First-principles data

compound, space group, method, effective mass of holes in the a–b plane [mₑ], "c-axis hole mass mh,c [mₑ]"
Cm6TeO12, R-3, r2SCAN, 10, 16